Computed values

According to GGA-PBEsol, V5Al in No. 65 has a volume of 13 Å³/atom.
According to r2SCAN with spin–orbit coupling, TlPt3O4 in No. 225 has a valence spin splitting of 0.00 meV, a valence spin splitting coefficient α of 0.00 eV Å, a conduction spin splitting of 0.00 meV and a conduction spin splitting coefficient α of 0.00 eV Å.